Computed values

With r²SCAN+rVV10, we obtain for ullmannite-type PdSbS a bulk modulus of 101 GPa. Calculations on InVO2 in R-3m with PET-OMat-S (machine-learned potential) yield a bulk modulus of 116 GPa. Calculations on Al1 Cr1 Mo1 in I4mm, No. 107 with r²SCAN yield a bulk modulus of 159 GPa. Calculations on Ir1 La6 Rh2 Ru1 in R3, No. 146 with r²SCAN yield a bulk modulus of 53 GPa. With r²SCAN, we obtain for Ga4 Mg1 Sr2 Zn3 in P-4m2, No. 115 a bulk modulus of 55 GPa. With PBEsol, we obtain for Si5 Sn1 in P3m1, No. 156 a bulk modulus of 79 GPa. With r²SCAN, we obtain for Ag7 Pd3 in C2/m, No. 12 a bulk modulus of 125 GPa. With r²SCAN, we obtain for Br2 Ca1 Hg1 in R-3m, No. 166 a bulk modulus of 9 GPa. Calculations on Ca1 O4 V2 in R3m, No. 160 with r²SCAN+U yield a bulk modulus of 150 GPa. Calculations on rhombohedral perovskite BiAlO3 with r²SCAN yield a bulk modulus of 133 GPa. Calculations on Ca3P4O13 in C2/c with r²SCAN yield a bulk modulus of 73 GPa. With r²SCAN, we obtain for F6 Ga1 Nb1 in R-3, No. 148 a bulk modulus of 9 GPa.